{"compound": "P2₁/m TaSe₃(101̄)/P4₂/nmc HfO₂(101) stack", "method": "r2SCAN+rVV10", "d_min (film–substrate) [Å]": 3.15, "interface dipole potential [eV]": -0.460}
{"compound": "Im3̄m Nb(110)/Fddd Sc₂S₃(001) stack", "method": "r2SCAN+rVV10", "d_min (film–substrate) [Å]": 2.52, "interface dipole potential [eV]": 0.38}
{"compound": "I4/mcm Fe₂B(101)/R3m GeTe(112̄0) stack", "method": "r2SCAN+rVV10", "d_min (film–substrate) [Å]": 2.18, "interface dipole potential [eV]": -0.49}
{"compound": "Fm3̄m ZrN(100)/Fm3̄m SrTe(100) stack", "method": "r2SCAN+rVV10", "d_min (film–substrate) [Å]": 3.30, "interface dipole potential [eV]": -0.253}
{"compound": "Cmcm ZrSi(010)/I4/mmm Ba₂ZnN₂(001) stack", "method": "r2SCAN+rVV10", "d_min (film–substrate) [Å]": 3.42, "interface dipole potential [eV]": 2.49}
{"compound": "Fm3̄m Cu(111)/P4₂/mnm MgF₂(110) stack", "method": "r2SCAN+rVV10", "d_min (film–substrate) [Å]": 2.11, "interface dipole potential [eV]": 0.25}
{"compound": "Amm2 KNbO₃(100)/I4̄2m Ag₂ZnSnS₄(001) stack", "method": "r2SCAN+rVV10", "d_min (film–substrate) [Å]": 2.05}
{"compound": "P3̄m1 Co₂AlSi₂(011̄1)/I4₁/a BaWO₄(001) stack", "method": "r2SCAN+rVV10", "d_min (film–substrate) [Å]": 1.84, "interface dipole potential [eV]": 1.80}
{"compound": "P3₂21 SiO₂(101̄0)/P6₃mc AlN(112̄0) stack", "method": "r2SCAN+rVV10", "d_min (film–substrate) [Å]": 1.74}
{"compound": "Fd3̄m Mg₂GeO₄(110)/F4̄3m InP(110) stack", "method": "r2SCAN+rVV10", "d_min (film–substrate) [Å]": 2.14, "interface dipole potential [eV]": 0.512}
{"compound": "P6/mmm ScB₂(0001)/Pmc2₁ ScAlN₂(010) [wurtzite (10-10)] stack", "method": "r2SCAN+rVV10", "d_min (film–substrate) [Å]": 1.47, "interface dipole potential [eV]": 3.66}
{"compound": "I-42d SiO2(001) on Pmc21 ScAlN2(010) [wurtzite (10-10)]", "method": "r2SCAN+rVV10", "d_min (film–substrate) [Å]": 1.72}
{"compound": "Pm3̄m LaMg(110)/F4̄3m BP(110) stack", "method": "r2SCAN+rVV10", "d_min (film–substrate) [Å]": 2.35, "interface dipole potential [eV]": -2.05}
{"compound": "Fm3̄m YH₂(111)/R3̄m BaTiF₆(112̄0) stack", "method": "r2SCAN+rVV10", "d_min (film–substrate) [Å]": 2.18, "interface dipole potential [eV]": -1.56}
{"compound": "Fd3̄m HfW₂(110)/R32 Ga₇Te₁₀(011̄2) stack", "method": "r2SCAN+rVV10", "d_min (film–substrate) [Å]": 2.52, "interface dipole potential [eV]": -0.84}
{"compound": "Fm-3m ScSb(100) on F-43m BeSe(110), fit 2", "method": "r2SCAN+rVV10", "d_min (film–substrate) [Å]": 3.48, "interface dipole potential [eV]": 0.184}